Calculations on O4OsY (P21) with DFT-HSE06 yield a calculated band gap of 1.98 eV.

Calculations on BaPt4In4 (P42/nmc) with DFT-r2SCAN yield a volume-normalized absorption cross section of a small nanosphere in water (400–700 nm) of 24 μm²/μm³ and a volume-normalized absorption cross section of a small nanosphere in water (700–1350 nm) of 4.6 μm²/μm³.

Calculations on Fm-3m Na2O (111) on a Pnma Ca3SiO (110) substrate with r2SCAN+rVV10 yield a work of separation of 0.828 J m⁻², a minimum interfacial distance of 2.17 angstrom and an interface dipole of -1.55 eV.

Calculations on alpha-MnO2 (at 600 kelvin) with r2SCAN+U yield a phonon thermal conductivity (κph) of 24 W/(m K), a κ_lat without phonon-isotope scattering of 24 W/(m K), a lattice thermal conductivity κL for 100 nm grains of 15 W/(m K), a thermal diffusivity due to phonons of 7.4 mm²/s, a heat capacity at constant volume (Cv) of 3.31 MJ/(m³ K) and a heat-capacity-weighted anharmonic phonon linewidth as a percentage of frequency of 1.1.

Calculations on KCeMnWO6 (R3m) with r2SCAN+U yield a magnetic moment per atom of 0.00 μB/atom.

Calculations on AgF11NaZr2 (P-1) with DFT-r2SCAN yield an average frequency weighted by the Na partial VDOS of 170 1/cm, an average frequency weighted by the Ag partial VDOS of 157 1/cm, an average frequency weighted by the Zr partial VDOS of 244 1/cm and an average frequency weighted by the F partial VDOS of 277 1/cm.

With r2SCAN+rVV10 with HSE06 band edges, we obtain for the P_{In} defect in As7In8P (F-43m) (Wyckoff site 16e at 0.13, 0.13, 0.13, growth conditions giving the lowest defect formation energy) (remark: further charges may be stable) a defect formation energy at mid-gap of 1.13 eV.

Calculations on the V_{P} defect in PRhSb (P21/c) (at the chemical potential limit most favorable to the defect) with r2SCAN with HSE06 band edges yield a defect formation energy at mid-gap of 1.80 eV.

Calculations on PaHSI (R3m) with r2SCAN+rVV10 yield a distance between the nearest protactinium and hydrogen atoms of 2.29 angstrom, a distance between the nearest protactinium and sulfur atoms of 2.73 angstrom and a distance between the nearest hydrogen and iodine atoms of 3.07 angstrom.

With DFT-r2SCAN, we obtain for AlAu4Cu2 (I4/mmm) a ρλ product along the least favorable axis of 12.6 ×10⁻¹⁶ Ω m².

Calculations on Lu2S4Sr (Pnma) with DFT-r2SCAN yield a mean Bader effective charge QB of Sr of 1.56 e, a mean Bader effective charge QB of Lu of 2.00 e and a mean Bader effective charge QB of S of -1.39 e.

Calculations on an I-42d ZnGeAs2 (100)/P-4m2 Si3Ge (110) [diamond structure (100)] stack, lattice match 2 with r2SCAN+rVV10 (remark: not checked against measurements) yield a valence band lineup (ZnGeAs2 measured from Si3Ge) of 0.30 eV and a conduction band lineup (ZnGeAs2 measured from Si3Ge) of 0.43 eV.

With DFT-r2SCAN, we obtain for AlLa2MgN (P4/mmm) a reflectance (λ = 450 nm) of 49 %, a reflectance (λ = 550 nm) of 51 %, a reflectance (λ = 633 nm) of 51 % and a reflectance (λ = 650 nm) of 50 %.

Calculations on FeO4Ru (I41md) (at 600 kelvin) with r2SCAN+U yield a phonon thermal conductivity (κph) of 7.0 W/(m K), a κ_lat without phonon-isotope scattering of 7.0 W/(m K), a lattice thermal conductivity κL for 100 nm grains of 5.2 W/(m K), a thermal diffusivity due to phonons of 1.9 mm²/s, a heat capacity at constant volume (Cv) of 3.63 MJ/(m³ K) and a heat-capacity-weighted anharmonic phonon linewidth as a percentage of frequency of 4.0.

With DFT-r2SCAN, we obtain for ZnSnF6 (P-31c) a mean Bader effective charge QB of Zn of 1.57 e, a mean Bader effective charge QB of Sn of 2.87 e and a mean Bader effective charge QB of F of -0.74 e.

With DFT-r2SCAN, we obtain for 3R-S2Ta an ωp,a of 3.64 eV, a plasma frequency along the b axis of 3.64 eV and an intraband plasma frequency for c-axis polarisation of 0.56 eV.

With SevenNet-0 (machine-learned potential), we obtain for Ge4HfLu (Pm) a highest zone-center phonon frequency of the computed cell of 207.0 1/cm.

Calculations on Nb2Te6Ti (C2/m) with r2SCAN+rVV10 yield a mean Bader effective charge QB of Ti of 1.47 e, a mean Bader effective charge QB of Nb of 1.22 e and a mean Bader effective charge QB of Te of -0.65 e.

Calculations on Ba3(PO4)2 (R-3m) (temperature: 300) with DFT-r2SCAN yield a largest eigenvalue of κ_lat (r2SCAN, phonon BTE, T = 300 K) of 2.15 W/(m K), a κL (avg., isotopically pure, 300 K, r2SCAN-BTE) of 1.87 W/(m K), a proportion of heat-carrying phonon scattering due to four-phonon interactions in an r2SCAN BTE calculation at room temperature of 20.0 %, a r2SCAN BTE mean free path Λ50 at 50% thermal conductivity accumulation at room temperature of 13.1 nm, a BTE-calculated LTC along the a axis at room temperature using r2SCAN of 1.72 W/(m K) and a κ_lat,b (300 K, BTE, r2SCAN) of 1.72 W/(m K).

With r2SCAN+rVV10, we obtain for Co (0001) on a LaInO3 (001) substrate (remark: this method failed a lab check: a work of adhesion's change between two substrates) a work of separation of 1.77 J m⁻², a min(W_sep, 2γ_metal) of 1.77 J m⁻² and a contact angle of 108 deg.

With DFT-r2SCAN, we obtain for Pt2ScSn2Ta (Pmn21) a DOS effective mass md* of the conduction band of 1.4 m₀, a Nc at room temperature of 4.3e+19 per cm³, an energy offset of the second conduction band from the first of 0.00 eV, a mh of 0.82 m₀, a m*_DOS,h of 1.2 m₀ and a valence-band effective DOS at room temperature of 3.5e+19 per cm³.

With r2SCAN+U, we obtain for LaMn2O5 (Pbam) a B0 of 160 GPa.

Calculations on TiN (001) on an ε-TaN-structured TaN (10−11) substrate with r2SCAN+rVV10 yield a work of separation of 2.57 J m⁻², a min(W_sep, 2γ_metal) of 2.57 J m⁻², a contact angle of 64 deg and an interface distance d_int of 1.77 angstrom.

Calculations on BiCaFeLaO6 (Pc) with r2SCAN+U yield a stiffness matrix element C11 of 226 GPa, a stiffness matrix element C12 of 121 GPa, a stiffness matrix element C13 of 104 GPa, a stiffness matrix element C22 of 233 GPa, a stiffness matrix element C23 of 103 GPa and a stiffness matrix element C33 of 221 GPa.

Calculations on epsilon-Ag3Sn (Pmmn) (at 300 K) with DFT-r2SCAN yield a cubic anharmonic force as a percentage of the harmonic force at classical thermal displacements of 28, a 100 × τ_4ph⁻¹/τ_total⁻¹ for heat-carrying modes of 20 and a coherences' conductivity κC as a percentage of total lattice thermal conductivity of 19.

Calculations on GeTe2Y3 (P-3m1) with r2SCAN+rVV10 yield a volume per atom of 27.9 Å^3/atom.

With DFT-r2SCAN, we obtain for AuBaCaSb (F-43m) a powder d_eff of 113 pm/V, a maximum SHG coefficient d for parallel pump and harmonic polarizations of 154 pm/V, an optical index n of 4.388 and a Miller coefficient of 0.019 pm/V.

Calculations on Ag2CaGeS3Se (P21) with DFT-HSE06 yield a calculated direct band gap of 2.354 eV.

With r2SCAN+U, we obtain for NiHf2O5 (Cmcm) a formation enthalpy of -3.13 eV/atom.

With vdW-DF-C09, we obtain for Ag12BiIn3 (Im-3m) a DOS near EF (about ±0.4 eV) of 0.306 states/eV per atom.

With r2SCAN+rVV10, we obtain for NbSe4V (P2/m) a monolayer work function of 5.45 eV, a vertical distance between the top and bottom atoms of a layer of 3.24 angstrom, a monolayer strain on release from the crystal of 0.0 %, a bulk interlayer spacing of 6.38 angstrom and a minimum interatomic separation between neighbouring layers of 3.70 angstrom.

Calculations on interstitial Si in 24R-SiC (R3m) with r2SCAN with HSE06 band edges (remark: further charges may be stable) yield a ZPL (e⁻ capture at q = +4) of 1.31 eV, a structural relaxation energy after a defect of charge +4 captures an electron of 0.11 eV, an emission maximum assuming radiative electron capture by a center of charge +4 of 1.20 eV and a FWHM at room temperature of the luminescence from electron capture by a centre of charge +4 of 0.18 eV.